First-principles data

- Sr3LaAl8 [Cmcm]: r2SCAN meta-GGA theoretical density 3.45 g cm⁻³, energy above the convex hull of competing phases 18 meV/atom, E_coh per atom 3.51 eV/atom, DOS at E_F 0.31 per eV per atom
- InMoO4 [Cmmm]: r2SCAN+U μ_Mo 0.56 μ_B
- KTlAu2I4 [I222], (010) biaxial strain, ε = -1.2%: MVS calculated E_g^dir 3.247 eV
- Zr2RhAu3 [P4mm]: r2SCAN meta-GGA volume 18.1 Å3/atom
- Hf3Zr3FeTe2 [P-62m]: r2SCAN meta-GGA mean atoms-in-molecules (AIM) charge on Hf 0.84 e, mean atoms-in-molecules (AIM) charge on Zr 0.98 e, mean atoms-in-molecules (AIM) charge on Fe -2.06 e, mean atoms-in-molecules (AIM) charge on Te -1.70 e
- Ag6Zn [R-3m]: r2SCAN meta-GGA nearest-neighbour bond length d(Ag–Zn) 2.74 Å, distance between nearest silver atoms 2.77 Å
- Bi3Rh3O11 (10-10) surface [P-3m1]: r2SCAN meta-GGA (remark: perhaps lowered by a distortion) specific surface energy 0.88 J m-2
- K2Hf2O5 [Pnna]: r2SCAN meta-GGA root-mean-square displacement of K along one axis at 298 K 0.143 Å, root-mean-square displacement of Hf along one axis at 298 K 0.067 Å, root-mean-square displacement of O along one axis at 298 K 0.088 Å